Calculated properties

CrPSeS3 (C2/m), at 600 K
functional: r²SCAN+rVV10
frequency below which phonons contribute 50% of κ$_L$: 46 1/cm
frequency below which phonons contribute 90% of κ$_L$: 125 1/cm

VAu2 (Immm), at 300 K
functional: DFT-r2SCAN
remark: metallic, and in good metals electrons carry most of the heat; the lattice part leaves out scattering by electrons, so may be too high
κ$_e$ at 300 K (Wiedemann–Franz, PBEsol): 18 W/m·K
lattice thermal conductivity κ$_L$: 6.9 W/m·K
phonon thermal conductivity of the isotopically pure crystal: 6.9 W/m·K
lattice thermal conductivity including grain-boundary scattering (100 nm grains): 4.9 W/m·K
lattice thermal diffusivity (D$_{lat}$): 2.9 mm²/s
volumetric heat capacity at constant volume: 2.39 MJ/(m³ K)
C$_v$-weighted anharmonic phonon linewidth as % of frequency: 1.1